According to r2SCAN, tetragonal B2 Fe5 Si1 [I4/mcm, no. 140] has a compressive thermal stress along a per unit temperature rise in a fixed cell at room temperature of 5.1 MPa/K, a b-axis thermal pressure coefficient at room temperature of 5.1 MPa/K and a thermal pressure coefficient along the c axis at room temperature of 4.2 MPa/K.
According to r2SCAN, orthorhombic scandium monogermanide [Cmcm, no. 63] has a compressive thermal stress along a per unit temperature rise in a fixed cell at room temperature of 2.9 MPa/K, a b-axis thermal pressure coefficient at room temperature of 3.3 MPa/K and a thermal pressure coefficient along the c axis at room temperature of 3.6 MPa/K.